At the DFT (r2SCAN) level, Th2N2BrF (space group R3m) shows a mean atomic volume of 19.9 Å^3/atom.